Calculated properties

Crystal & Symmetry & Case & Method & Remark & Result & expt. \\
\hline
orthorhombic Sr$_3$Ca$_4$Ag$_4$ & Immm & - & r2SCAN & - & E$_f$ -0.20 eV per atom & - \\
monoclinic Ti$_4$Ir$_2$In$_5$ & P2/m & - & r2SCAN & - & N(E$_F$) with SOC 0.36 per eV per atom & - \\
orthorhombic bismuth triborate (BiB$_3$O$_6$) & Pca2$_1$ & spin polarisation off & r2SCAN & - & mass per unit volume 6.27 g/cc; cohesive energy E$_c$ 6.07 eV per atom & BiB3O6 (C2): density = 4.9 g/cm³ \\
trigonal GaAl$_6$BN$_8$ & P3m1 & - & PBEsol & - & E$_f$ -1.21 eV per atom & - \\
trigonal Sr$_2$CuZnO$_2$Se$_2$ (10$\bar{1}$1) surface & P3m1 & top layer a half layer of O, then Zn & r2SCAN & - & electron work function 5.29 eV & - \\
rhombohedral Mg$_{16}$Al$_{12}$S & R3m & - & r2SCAN & - & plasma frequency 3.04 eV; rms Fermi velocity ⟨v_F²⟩^(1/2) 4.52 ×10⁵ m/s; product of resistivity and mean free path 26.4 ×10⁻¹⁶ Ω m²; minimum plasma energy ħω_p 2.75 eV; ħω_p (max) 3.18 eV; product of bulk resistivity and mean free path (ρ$_{0λ}$) along the optimal axis 24.7 ×10⁻¹⁶ Ω m² & - \\
Ga7BN8 & Cm & holes & HSE06+SOC & - & Seebeck coefficient α for a doping density of 1e+18/cm³ at 600 K 715 μV K⁻¹; Seebeck coefficient α for a doping density of 1e+19/cm³ at 600 K 517 μV K⁻¹; Seebeck coefficient α for a doping density of 1e+20/cm³ at 600 K 321 μV K⁻¹; Seebeck coefficient α for a doping density of 1e+21/cm³ at 600 K 146 μV K⁻¹ & - \\
triclinic Ti$_6$CCl$_{12}$ & P1 & - & r2SCAN+U shifted to the HSE06 gap & - & refractive index n (λ → ∞) 2.33; high-frequency dielectric constant 5.41; n(589 nm) 2.94; birefringence Δn at long wavelengths 0.106; birefringence Δn at 589 nm 0.258; direct absorption onset at α = 1 μm⁻¹ 2.02 eV & - \\
trigonal CaRhRuO$_6$ & P$\bar{3}$1c & - & r2SCAN & - & maximum spin moment within an atomic sphere 1.18 Bohr magnetons & - \\
monoclinic Sc$_5$TaC$_4$ (001) surface & C2/m & top layer a half layer of Sc, then Sc and C & r2SCAN & - & electron work function 3.42 eV & - \\
orthorhombic Mg$_2$(SeO$_3$)F$_2$ & Pnma & sulfur incorporated on the fluorine sublattice & DD-RSH-CAM & further charges may be stable & transition level ε(+3/+2) measured from the VBM 2.05 eV; transition level ε(+3/+2) measured down from the CBM 7.08 eV; transition level ε(+2/+1) measured from the VBM 2.67 eV; transition level ε(+2/+1) measured down from the CBM 6.46 eV; transition level ε(+1/0) measured from the VBM 3.29 eV; transition level ε(+1/0) measured down from the CBM 5.84 eV & - \\
shirokshinite (K$_{0.5}$Na$_{0.5}$MgSi$_2$O$_5$F) & - & calculated at 300 K & r2SCAN & - & phonon frequency below which 50% of the heat is carried 148 cm⁻¹; phonon frequency below which 90% of the heat is carried 316 cm⁻¹ & - \\
orthorhombic Sc$_{14}$ZrNb & Amm2 & - & r2SCAN & - & number of interstitial electrons per formula unit 0.78 & - \\
tetragonal PaNiRhGa$_2$ & P4/nmm & - & r2SCAN & - & E$_f$ -0.63 eV per atom & - \\
tetragonal Mg$_3$BeN$_2$O & P4/mmm & - & MACE-MPA-0 (machine-learned potential) & - & shear modulus (VRH average) 88.49 GPa; VRH-averaged elastic modulus E 221.6 GPa; C$_{11}$ 309.6 GPa; C$_{12}$ 36.04 GPa; C$_{13}$ 72.10 GPa; C$_{33}$ 373.2 GPa & - \\
cubic TaAl$_{12}$ & Im$\bar{3}$ & - & r2SCAN & - & real dielectric function ε$_1$(633 nm) -20; optical dielectric constant (imaginary part, 633 nm) 42 & - \\